LaAu₃SiAl (space group P2/m, monoclinic) by PBE => shortest distance from La to its first shell of neighbours 3.181 Å, longest distance from La to its first shell of neighbours 3.632 Å